First-principles data

We ran r2SCAN meta-GGA on LaYPd₄ (space group F4̄3m) (spin-orbit: if heavy) and found that its ρph(300 K) along the best-conducting direction (r2SCAN, SOC-corrected where applicable) is 59.12 μΩ·cm, its ratio of worst-direction to best-direction resistivity in r2SCAN, after any SOC correction is 1.00, its electrical resistivity due to phonon scattering at 77 K in the Ziman approximation, using r2SCAN with any correction for spin-orbit interaction is 13.83 μΩ·cm, its phonon-limited TCR at 300 K is 0.338 % per K, its r2SCAN Drude scattering time τ of electrons at 300 K, including any SOC correction is 9.9 fs and its plasma frequency (r2SCAN, with any SOC correction) is 2.89 eV.
We ran r2SCAN meta-GGA on LiTi₄N₄ (space group I4/mmm) (spin-orbit: if heavy) and found that its ρph(300 K) along the best-conducting direction (r2SCAN, SOC-corrected where applicable) is 22.99 μΩ·cm, its ratio of worst-direction to best-direction resistivity in r2SCAN, after any SOC correction is 2.82, its electrical resistivity due to phonon scattering at 77 K in the Ziman approximation, using r2SCAN with any correction for spin-orbit interaction is 1.75 μΩ·cm, its temperature coefficient of the phonon-limited resistivity at 300 K (r2SCAN, with any spin-orbit correction) is 0.462 % per K, its r2SCAN Drude scattering time τ of electrons at 300 K, including any SOC correction is 5.8 fs and its plasma frequency (r2SCAN, with any SOC correction) is 5.35 eV.